First-principles data

Rb3As9P2 [Pbcn] by r2SCAN+rVV10 -> pressure derivative of the average refractive index (dn/dP) 153.26 10⁻³ per GPa, largest stress-optical coefficient 213.54 per TPa, maximum acousto-optic figure of merit M2 for longitudinal waves 643.60 10⁻¹⁵ s³/kg, highest value of the Brillouin figure n⁷p²/(ρv) 6320.9 10⁻⁹ m² s/kg